Simulation summary

Q: What does r²SCAN+rVV10 give for ZnPt3O8 [R-3m] (remark: metallic, and in good metals electrons carry most of the heat)?
A: The K/G is 2.02, the speed of longitudinal sound waves is 3.93 km s⁻¹, the sound velocity v_T (shear mode) is 2.15 km s⁻¹, the mean sound velocity v_m is 2.39 km s⁻¹, the θ_Debye is 315 K and the minimum lattice contribution to the thermal conductivity is 0.89 W/m-K.

Q: What does r2SCAN meta-GGA give for Sr6Bi2Al12O27 [R3]?
A: The K/G is 1.77, the speed of longitudinal sound waves is 6.03 km s⁻¹, the sound velocity v_T (shear mode) is 3.42 km s⁻¹, the mean sound velocity v_m is 3.80 km s⁻¹, the θ_Debye is 471 K and the minimum lattice contribution to the thermal conductivity is 1.2 W/m-K.

Q: What does r2SCAN meta-GGA give for hexagonal Nb₂AuAl₃ [P6₃/mmc] (remark: metallic, and in good metals electrons carry most of the heat)?
A: The K/G is 1.57, the speed of longitudinal sound waves is 6.18 km s⁻¹, the sound velocity v_T (shear mode) is 3.63 km s⁻¹, the mean sound velocity v_m is 4.02 km s⁻¹, the θ_Debye is 475 K and the minimum lattice contribution to the thermal conductivity is 1.2 W/m-K.

Task: estimate the r2SCAN meta-GGA result for tetragonal MgIr₄ZnGa₂ [P4/mmm] (remark: metallic, and in good metals electrons carry most of the heat).
Answer: K/G 2.04, speed of longitudinal sound waves 4.98 km s⁻¹, sound velocity v_T (shear mode) 2.71 km s⁻¹, mean sound velocity v_m 3.03 km s⁻¹, θ_Debye 375 K and minimum lattice contribution to the thermal conductivity 1.0 W/m-K

Task: estimate the r2SCAN meta-GGA result for hexagonal Ti₂NiAs₂ [P6₃/mmc] (remark: metallic, and in good metals electrons carry most of the heat).
Answer: K/G 2.27, speed of longitudinal sound waves 5.88 km s⁻¹, sound velocity v_T (shear mode) 3.10 km s⁻¹, mean sound velocity v_m 3.46 km s⁻¹, θ_Debye 415 K and minimum lattice contribution to the thermal conductivity 1.1 W/m-K

Task: estimate the r2SCAN meta-GGA result for orthorhombic mercuric sulfate (HgSO₄) [Pmn2₁].
Answer: K/G 3.37, speed of longitudinal sound waves 3.94 km s⁻¹, sound velocity v_T (shear mode) 1.82 km s⁻¹, mean sound velocity v_m 2.05 km s⁻¹, θ_Debye 260 K and minimum lattice contribution to the thermal conductivity 0.77 W/m-K

Q: What does r2SCAN meta-GGA give for cubic MnCuAuZn [F-43m] (remark: metallic, and in good metals electrons carry most of the heat)?
A: The K/G is 5.70, the speed of longitudinal sound waves is 3.77 km s⁻¹, the sound velocity v_T (shear mode) is 1.42 km s⁻¹, the mean sound velocity v_m is 1.61 km s⁻¹, the θ_Debye is 197 K and the minimum lattice contribution to the thermal conductivity is 0.62 W/m-K.

Q: What does r2SCAN meta-GGA give for Sr2AgAu [Pmc21] (remark: metallic, and in good metals electrons carry most of the heat)?
A: The K/G is 2.14, the speed of longitudinal sound waves is 3.02 km s⁻¹, the sound velocity v_T (shear mode) is 1.62 km s⁻¹, the mean sound velocity v_m is 1.81 km s⁻¹, the θ_Debye is 173 K and the minimum lattice contribution to the thermal conductivity is 0.36 W/m-K.

Task: estimate the r2SCAN meta-GGA result for tetragonal Th₂AlH₄ [I4/mcm] (remark: metallic, and in good metals electrons carry most of the heat).
Answer: K/G 1.47, speed of longitudinal sound waves 4.72 km s⁻¹, sound velocity v_T (shear mode) 2.82 km s⁻¹, mean sound velocity v_m 3.12 km s⁻¹, θ_Debye 389 K and minimum lattice contribution to the thermal conductivity 1.0 W/m-K

Task: estimate the r²SCAN+U result for rhombohedral NiHfF₆ [R-3].
Answer: K/G 0.56, speed of longitudinal sound waves 3.13 km s⁻¹, sound velocity v_T (shear mode) 2.27 km s⁻¹, mean sound velocity v_m 2.46 km s⁻¹, θ_Debye 302 K and minimum lattice contribution to the thermal conductivity 0.73 W/m-K

Q: What does r2SCAN meta-GGA give for hexagonal YRh₆Si₄ [P-6m2] (remark: metallic, and in good metals electrons carry most of the heat)?
A: The K/G is 2.24, the speed of longitudinal sound waves is 6.39 km s⁻¹, the sound velocity v_T (shear mode) is 3.38 km s⁻¹, the mean sound velocity v_m is 3.78 km s⁻¹, the θ_Debye is 463 K and the minimum lattice contribution to the thermal conductivity is 1.2 W/m-K.

Task: estimate the r2SCAN meta-GGA result for orthorhombic TiV₂P [Cmcm] (remark: metallic, and in good metals electrons carry most of the heat).
Answer: K/G 1.71, speed of longitudinal sound waves 7.79 km s⁻¹, sound velocity v_T (shear mode) 4.47 km s⁻¹, mean sound velocity v_m 4.96 km s⁻¹, θ_Debye 617 K and minimum lattice contribution to the thermal conductivity 1.6 W/m-K

Q: What does r2SCAN meta-GGA give for tetragonal ZrNb₂Ga₂ [P4/mbm] (remark: metallic, and in good metals electrons carry most of the heat)?
A: The K/G is 1.55, the speed of longitudinal sound waves is 6.07 km s⁻¹, the sound velocity v_T (shear mode) is 3.58 km s⁻¹, the mean sound velocity v_m is 3.96 km s⁻¹, the θ_Debye is 453 K and the minimum lattice contribution to the thermal conductivity is 1.1 W/m-K.

Task: estimate the r2SCAN meta-GGA result for monoclinic LaTiTa₃O₁₁ [C2].
Answer: K/G 2.61, speed of longitudinal sound waves 6.16 km s⁻¹, sound velocity v_T (shear mode) 3.10 km s⁻¹, mean sound velocity v_m 3.48 km s⁻¹, θ_Debye 442 K and minimum lattice contribution to the thermal conductivity 1.3 W/m-K

Task: estimate the r2SCAN meta-GGA result for monoclinic SnAs₂O₄ [P2₁/c].
Answer: K/G 1.09, speed of longitudinal sound waves 2.84 km s⁻¹, sound velocity v_T (shear mode) 1.82 km s⁻¹, mean sound velocity v_m 2.00 km s⁻¹, θ_Debye 232 K and minimum lattice contribution to the thermal conductivity 0.55 W/m-K

Q: What does r2SCAN meta-GGA give for rhombohedral CuZnTi(PO₄)₃ [R3c]?
A: The K/G is 2.52, the speed of longitudinal sound waves is 7.84 km s⁻¹, the sound velocity v_T (shear mode) is 3.99 km s⁻¹, the mean sound velocity v_m is 4.48 km s⁻¹, the θ_Debye is 585 K and the minimum lattice contribution to the thermal conductivity is 1.7 W/m-K.